Q: What does r²SCAN+rVV10 give for Cs4AsCl3 (No. 4)?
A: The net magnetic moment is 0.00 μB/formula unit.

Task: estimate the r²SCAN result for HfTi (No. 63) (remark: the magnetic order is undecided).
Answer: net magnetic moment 0.17 μB/formula unit

Task: estimate the DFT-LDA result for Fe2MnNiB4 (No. 6) (remark: another spin order may be lower).
Answer: net moment 2.82 μB/formula unit

Task: estimate the HSE result for Mg3Ga4O9 (No. 12).
Answer: magnetic moment per formula unit 0.00 μB

Q: What does r²SCAN give for Y3AuO6 (No. 2)?
A: The magnetic moment is 0.00 μB/formula unit.

Task: estimate the r²SCAN+rVV10 result for pseudowollastonite-type SrGeO3 (No. 15).
Answer: total spin moment per formula unit 0.00 μB

Q: What does r²SCAN+U+rVV10 give for NiHPO4·4H2O (P1)?
A: The total magnetic moment is 0.00 μB per formula unit.

Task: estimate the r²SCAN+rVV10 result for NaSbTeO6 (No. 149).
Answer: net moment 0.00 μB/formula unit

Q: What does r²SCAN give for Ni2SiO4 olivine?
A: The net moment is 0.00 μB per formula unit.

Task: estimate the r²SCAN result for Y4AsS3 (No. 166).
Answer: magnetic moment per formula unit 0.00 μB

Task: estimate the r²SCAN result for Mn2ZnGa (Fm-3m) (remark: another spin order may be lower).
Answer: total spin moment per formula unit 7.19 μB

Q: What does r²SCAN give for NiRh3Si4 (R3)?
A: The net moment per formula unit is 0.00 μB.

Q: What does r²SCAN give for Cu11As (No. 164)?
A: The magnetic moment is 0.00 μB/formula unit.

Q: What does LDA (VWN) give for MoVSe4 (No. 187)?
A: The net magnetic moment per formula unit is 0.50 μB.

Q: What does r²SCAN+rVV10 give for Au2ZrOSe4 (Pm)?
A: The net moment per formula unit is 0.00 μB.

Q: What does r²SCAN give for Cr3BO6 (Pnma) (remark: the magnetic order is undecided)?
A: The total magnetic moment per formula unit is 0.00 μB.

Q: What does r²SCAN+rVV10 give for chalcopyrite AgAlSe2?
A: The magnetic moment is 0.00 μB/formula unit.

Task: estimate the r²SCAN result for antiperovskite FeCo3N.
Answer: total magnetic moment 7.99 μB/formula unit

Task: estimate the DFT-LDA result for TaVSSe3 (No. 156).
Answer: net moment per formula unit 0.04 μB

Task: estimate the r²SCAN result for Mo2MnVPt4 (No. 65) (remark: doubtful; another spin order may be lower).
Answer: net magnetic moment per formula unit 2.52 μB

Q: What does SCAN give for LiB3C3N2 (No. 62)?
A: The magnetic moment is 0.00 μB/formula unit.

Q: What does r²SCAN give for YFe5B2 (No. 71)?
A: The net moment is 10.62 μB/formula unit.

Q: What does r²SCAN give for Zr6MnSb2 (No. 189)?
A: The total magnetic moment per formula unit is 0.00 μB.

Task: estimate the r²SCAN result for MoAl5 (No. 182).
Answer: net moment 0.00 μB per formula unit

Q: What does r²SCAN give for wurtzite InP?
A: The net moment is 0.00 μB per formula unit.

Task: estimate the r²SCAN+U result for Bi2FeGaO6 (No. 12).
Answer: magnetic moment 0.00 μB/formula unit

Task: estimate the r²SCAN result for PdPt2Be6 (No. 21).
Answer: net magnetic moment per formula unit 0.00 μB

Task: estimate the r²SCAN+U result for SrMn(SO4)2 (No. 148).
Answer: magnetic moment 5.00 μB/formula unit

Q: What does r²SCAN give for Co4Ni8Cu (No. 12)?
A: The total spin moment is 13.38 μB/formula unit.

Q: What does GGA-PBEsol give for cubic SnSe (No. 198)?
A: The total magnetic moment per formula unit is 0.00 μB.

Q: What does r²SCAN give for Rb3LaF6 (No. 132)?
A: The total spin moment per formula unit is 0.00 μB.

Q: What does HSEsol give for PbCu16Cd8Si7Te32 (No. 111)?
A: The net magnetic moment per formula unit is 0.00 μB.